First-principles data

Ni2SbTe2 in P63/mmc / r2SCAN+rVV10 / barrier height for layer gliding 5.18 meV/Å² / sliding energy barrier (higher value if there are two interlayer gaps) 5.18 meV/Å²